r²SCAN+rVV10 run on rock-salt CdS finished: cell volume V = 161.1 Å³, number of formula units Z = 4, volume per atom = 20.13 Å³
rVV10 run on SbS3 (No. 63) finished: cell volume V (16 atoms) = 372.1 Å³
GFN1-xTB (tight binding) run on Sn3Si (No. 156) finished: cell volume = 245.4 Å³, number of formula units Z = 2, volume per atom = 30.68 Å³
PBEsol run on Rb2Hf2O5 (No. 123) finished: unit cell volume = 145.0 Å³, number of atoms in the cell = 9
r²SCAN+rVV10 run on Sr2GaSnSe5 (No. 36) finished: cell volume V (36 atoms) = 954.0 Å³
BEEF-vdW run on VW3Ir4 (No. 44) finished: unit cell volume (16 atoms) = 241.8 Å³
r2SCAN run on CmCo2 (No. 227) (remark: not the ground state) finished: volume of the conventional unit cell = 367.1 Å³, number of atoms in the cell = 24
SevenNet-0 (machine-learned potential) run on W3C2 (No. 63) finished: conventional cell volume (20 atoms) = 229.8 Å³
r2SCAN run on GaMo3N5 (No. 63) finished: unit cell volume (72 atoms) = 747.4 Å³
PBE run on InSn (No. 67) finished: cell volume V = 223.6 Å³, number of formula units Z = 4
PBEsol run on Mo2RuNi (No. 123) finished: unit cell volume = 54.02 Å³, number of atoms in the cell = 4, volume per atom = 13.50 Å³
optB88-vdW run on TaHfMo2P4 (No. 38) finished: volume of the unit cell = 255.0 Å³, number of formula units Z = 2
r2SCAN run on PdP2O6 (No. 53) finished: cell volume = 244.6 Å³, number of formula units Z = 2, volume per atom = 13.59 Å³
PBEsol run on Ni9BiSb2O3 (P-3m1) finished: conventional cell volume (15 atoms) = 185.7 Å³
LDA run on MgHfRhGa (No. 216) finished: unit-cell volume (Z = 4) = 256.8 Å³
PBEsol run on Ga5Al3Sb8 (Amm2) finished: unit-cell volume (32 atoms) = 920.7 Å³
HSE06 run on sillenite Bi12GeO20 finished: unit cell volume (66 atoms) = 1064 Å³
HSE06 run on Ca2Ge3O8 (C2/m) finished: cell volume V = 302.1 Å³, number of atoms in the cell = 26
rVV10 run on Fe2MnGa (Fm-3m) finished: cell volume (Z = 4) = 186.6 Å³, volume per atom = 11.66 Å³
r2SCAN run on MgGa2Se4 (R3m) finished: volume of the conventional unit cell (hexagonal axes, Z = 6) = 958.0 Å³, volume per atom = 22.81 Å³
r²SCAN+U run on CsCrF3 (No. 127) finished: unit cell volume (10 atoms) = 168.5 Å³
PET-OMAD-S (machine-learned potential) run on Sc3In2GaN6 (No. 164) finished: volume of the conventional unit cell (Z = 1) = 135.8 Å³, volume per atom = 11.32 Å³
PET-MAD-S 1.6 (machine-learned potential) run on Na3HF2 (No. 164) finished: unit cell volume = 74.99 Å³, number of formula units Z = 1
r2SCAN run on Au2TiSi (Cmcm) finished: conventional cell volume = 781.0 Å³, number of atoms in the cell = 48